First-principles data

When Fe2Cu2Ga (R-3m) is calculated with r2SCAN, the net magnetic moment is 5.46 μB per formula unit.